First-principles data

[Stillinger-Weber (force field)] Zn2SeTe in R3m: cell volume V (hexagonal axes) = 307.6 Å³, number of formula units Z = 3
[HSE06 hybrid DFT] Ruddlesden–Popper K2SrTa2O7: cell volume V (24 atoms) = 345.6 Å³, volume per atom = 14.40 Å³
[HSE06 hybrid DFT] BaSn2 in Pnma: cell volume V (Z = 8) = 887.4 Å³
[DFT (PBEsol)] Nb: cell volume V (2 atoms) = 34.92 Å³
[PET-OMat-S (machine-learned potential)] RuCo2Ni2Si10 in R3m: cell volume V (hexagonal axes, Z = 3) = 606.2 Å³
[DFT (PBE)] Sc2GaAlN4 in R3m: cell volume V (hexagonal axes) = 248.1 Å³, number of formula units Z = 3
[PBEsol+D3(BJ)] SrCd2P2 in P-3m1: cell volume V (5 atoms) = 111.9 Å³
[PBE+D3] body-centered tetragonal In: cell volume V = 53.40 Å³, number of atoms in the cell = 2
[DFT (PBE)] Mg5S3Se2 in R3m: cell volume V (hexagonal axes) = 735.7 Å³, number of formula units Z = 3
[r2SCAN meta-GGA] LuBiO4 in P-1: cell volume V (24 atoms) = 314.6 Å³
[DFT (PBE)] B1 KBr: cell volume V (8 atoms) = 300.6 Å³
[r2SCAN meta-GGA] thortveitite (Sc2Si2O7) in C2/m: cell volume V = 253.1 Å³, number of atoms in the cell = 22, volume per atom = 11.50 Å³
[SevenNet-0 (machine-learned potential)] YOCl in P4/nmm: cell volume V = 104.2 Å³, number of atoms in the cell = 6, volume per atom = 17.37 Å³
[r2SCAN meta-GGA] WMo2N3 in P63mc: cell volume V = 483.8 Å³, number of atoms in the cell = 48
[r2SCAN meta-GGA] LaCuS2 in P3m1: cell volume V = 91.02 Å³, number of formula units Z = 1
[DFT (PBEsol)] Ti23Te10 in C2/m: cell volume V (Z = 2) = 1257 Å³
[r2SCAN+D4] CsGaPH in P3m1: cell volume V = 91.13 Å³, number of formula units Z = 1, volume per atom = 22.78 Å³
[DFT-LDA] Bi4Te2Se in R-3m: cell volume V (hexagonal axes) = 661.3 Å³, number of atoms in the cell = 21
[WC] fluorite CdF2 in Fm-3m: cell volume V = 157.4 Å³, number of formula units Z = 4
[r2SCAN+rVV10] ScSi2O5(OH) in P-1: cell volume V (20 atoms) = 231.6 Å³, volume per atom = 11.58 Å³
[DFT (PBEsol)] ZrTiNbN3 in Imm2: cell volume V = 126.7 Å³, number of atoms in the cell = 12
[r2SCAN meta-GGA] W2FeGe6 in Immm: cell volume V = 267.3 Å³, number of atoms in the cell = 18
[DFT (PBEsol)] La2ScInO6 in Fm-3m: cell volume V (Z = 4) = 541.4 Å³
[MACE-MPA-0 (machine-learned potential)] Y2C in P63/mmc: cell volume V (6 atoms) = 139.0 Å³